Simulation summary

With HSE06 hybrid DFT, we obtain for a tungsten dopant on a carbon site in 4H-silicon carbide (on the 2b lattice site, (x, y, z) = (1/3, 2/3, 0.44)) (remark: further charges may be stable) a (3+/2+) defect level above the top of the valence band of 0.58 eV, a (3+/2+) defect level below the bottom of the conduction band of 2.56 eV, a (2+/+) defect level above the top of the valence band of 1.26 eV, a (2+/+) defect level below the bottom of the conduction band of 1.88 eV, a (+/0) defect level above the top of the valence band of 1.75 eV and a donor ionization energy (+/0) of 1.39 eV. Experiment gives SiC (4H, P63mc) a defect level below the conduction band of 1.45 eV (for W, deep donor (+/0), approximate optical photoionization threshold, photo-induced absorption threshold).